Calculated properties

- AuGeTe4 (C2/m): DFT (PBEsol) lowest optical phonon at the zone centre (negative if imaginary) 37.14 cm⁻¹
- HfSiC2 (Pmn21, orthorhombic): PET-MAD-S 1.6 (machine-learned potential) lowest optical phonon at the zone centre (negative if imaginary) 118.5 cm⁻¹
- InGa4PAs4 (R3m), +0.75% biaxial strain in the (0001) plane: r2SCAN meta-GGA lowest optical phonon at the zone centre (negative if imaginary) 40.09 cm⁻¹
- GeSbSe3 (R-3, rhombohedral): SevenNet-0+D3(BJ) (machine-learned potential) lowest optical phonon at the zone centre (negative if imaginary) 37.65 cm⁻¹
- intermetallic Ti3Pb (Cmcm, orthorhombic): r2SCAN meta-GGA lowest optical phonon at the zone centre (negative if imaginary) 60.92 cm⁻¹
- intermetallic CsKMgPb (P21/m, monoclinic): PET-OMAD-S (machine-learned potential) lowest optical phonon at the zone centre (negative if imaginary) 30.46 cm⁻¹
- LaPd2GeSi (I4mm, tetragonal), on the lattice of LaCu2GeSi: r2SCAN meta-GGA lowest optical phonon at the zone centre (negative if imaginary) 108.7 cm⁻¹
- CuGe2Te3 (Imm2, orthorhombic): PET-OMat-S (machine-learned potential) lowest optical phonon at the zone centre (negative if imaginary) 62.61 cm⁻¹